Simulation summary

formula; space group; case; functional; calculated electronic band gap [eV]
LiSn2I5; C2; under uniaxial strain of +2% in the [100] direction, other dimensions fixed; HSE12s+SOC; 1.60